With BLYP+SOC, we obtain for Pt2Co3Rh (P2/m) (remark: another spin order may be lower) a magnetic moment of 6.44 μB per formula unit.
With HSE06, we obtain for Mn2NiPt9 (P-3m1) (remark: another spin order may be lower) a magnetic moment of 12.32 μB per formula unit.
Calculations on Sr2SnSe3F2 (Pnma) with r²SCAN yield a magnetic moment of 0.00 μB per formula unit.
Calculations on MgAs2O6 (P-31m) with GGA-PBE yield a magnetic moment of 0.00 μB per formula unit.
With r²SCAN, we obtain for InPtLaGe (Immm) a magnetic moment of 0.00 μB per formula unit.
Calculations on K2AgCeBr6 (P21/c) with r2SCAN+U yield a magnetic moment of 1.0 μB per formula unit.
With r2SCANh, we obtain for Sn16O31S (Fmm2) a magnetic moment of 0.00 μB per formula unit.
Calculations on Ru3Mo (P-6m2) with r²SCAN yield a magnetic moment of 0.00 μB per formula unit.